* Bi3CoO6 (No. 36): r2SCAN+U splitting between the top valence band and the next same-spin band 0.00 eV
* KCoUSe3 (No. 63): r2SCAN+rVV10 splitting between the top valence band and the next same-spin band 0.00 eV
* Sr2Pb2HoCu3O8 (No. 14): DFT-r2SCAN splitting between the top valence band and the next same-spin band 0.00 eV
* 2H-CuFeO2 (P63/mmc): r2SCAN+U splitting between the top valence band and the next same-spin band 0.00 eV
* Cs4Mn3F10 (No. 139): r2SCAN+U splitting between the top valence band and the next same-spin band 0.00 eV